At the r2SCAN+rVV10 level, Cs2(HF2)I (P4/mbm) shows a total magnetic moment of 0.00 μB per formula unit. According to DFT (r2SCAN), RaCa2La9Cu6N12 (Amm2) has a net magnetisation per formula unit of 0.00 μB. At the r2SCAN+rVV10 level, NaGeVS3 (P2_1/m) shows a net moment of 2.00 μB/formula unit. At the r2SCAN+rVV10 level, HgCdAsI (Pmma) shows a net magnetisation per formula unit of 0.00 μB. According to DFT (r2SCAN), Cu2OF2 (Ibam) has a magnetic moment of 0.00 μB per formula unit. According to DFT (r2SCAN), Ta4Mo3C8 (I4/mmm) has a total spin moment per formula unit of 0.00 μB. According to DFT-PBE, potassium hexafluorostannate (K2SnF6) (Fm-3m) has a magnetic moment of 0.00 μB/formula unit. According to DFT (r2SCAN), KCuO2 (Cmcm) has a total spin moment of 0.00 μB per formula unit. According to AM05+SOC, Mo6CoRh (Pm-3) (remark: another spin order may be lower) has a net moment of 1.63 μB/formula unit. At the DFT-PBE level, Fe2AuGe2 (Pmma) (remark: another spin order may be lower) shows a net moment of 3.82 μB/formula unit. At the r2SCAN+rVV10 level, orthorhombic perovskite barium hafnium sulfide shows a total spin moment of 0.00 μB per formula unit. At the DFT (r2SCAN) level, IrZn2In (Cmcm) shows a total spin moment of 0.00 μB/formula unit.